First-principles data

Calculations on Cu3AuN (No. 221) with r²SCAN yield an electron-phonon mass enhancement parameter λ of 0.254 and an electronic mean free path ℓ at 300 K of 11.58 nm.
With r²SCAN+rVV10, we obtain for C9H15NO4 (No. 2) a C 2p orbital occupancy per atom of 2.7, an occupied C 2p band centre relative to the VBM of -5.54 eV, a H 1s orbital occupancy per atom of 0.6, an occupied H 1s band centre relative to the VBM of -5.49 eV, an O 2p orbital occupancy per atom of 4.6 and an occupied O 2p band centre relative to the VBM of -3.95 eV.
Calculations on TiNbB4 (No. 71) with r²SCAN yield a calculated electronic band gap of 0.0 eV.
With r²SCAN+rVV10, we obtain for Na3LaAc2Te6 (C2/m) an EFG Vzz (La) of 1.52 ×10²¹ V/m², an electric field gradient asymmetry η at the lanthanum nucleus of 0.27, an absolute value of the nuclear quadrupole coupling constant of lanthanum of 7.58 MHz, a highest-frequency La NQR line of 1.61 MHz, an EFG Vzz (Ac) of 3.64 ×10²¹ V/m² and an electric field gradient asymmetry η at the actinium nucleus of 0.26.
With r²SCAN, we obtain for WPt2Ge3 (Pmc21) an absorptive part of the interband relative permittivity at 0.5 eV of 20, an absorptive part of the interband relative permittivity at 0.75 eV of 13, an absorptive part of the interband relative permittivity at 1 eV of 12, an absorptive part of the interband relative permittivity at 1.25 eV of 16, an absorptive part of the interband relative permittivity at 1.5 eV of 21 and an absorptive part of the interband relative permittivity at 2 eV of 21.
Calculations on Te2SO7 (Pmn21) with r²SCAN and r²SCAN+rVV10 (remark: signs depend on the cell's orientation) yield a Pockels tensor component r33 (electronic part) of 2.15 pm/V, a Pockels tensor component r23 (electronic part) of 1.21 pm/V, a Pockels tensor component r13 (electronic part) of -0.37 pm/V, a Pockels tensor component r42 (electronic part) of 1.16 pm/V and a Pockels tensor component r51 (electronic part) of -0.38 pm/V.
With r²SCAN, we obtain for TiCr5 (No. 12) ((010)-plane biaxial strain: -0.8%) a min. optical phonon freq. at Γ (imag. as negative) of 216.5 cm^-1.
Calculations on PbMgOsO6 (No. 149) with HSE yield a calculated electronic band gap of 0.0 eV.
With r²SCAN, we obtain for Cs3BSe3O12 (No. 14) a shortest B–O distance of 1.44 Å, a shortest Se–O distance of 1.61 Å and a shortest Cs–O distance of 3.03 Å.
With r²SCAN+rVV10, we obtain for an ordered Mg0.4Cd0.2Zn0.4Se(530) slab (No. 36) a surface energy of 0.5 J/m².
With BEEF-vdW, we obtain for ScIrFeGa (No. 216) an elastic Debye temperature θD of 338.1 K.
Calculations on TiV2Al (F-43m) with GGA-PBEsol yield a shear modulus G of 34.4 GPa and an E of 96 GPa.